Compound; Symmetry; Theory; Frohlich parameter (hole); Fröhlich α for electrons
ordered Hf0.5Zr0.5O2; P-1; DFT (r2SCAN); 3.6; 2.9
Cu2CdSiS4; Pmn21; DFT (r2SCAN); 0.86; 0.41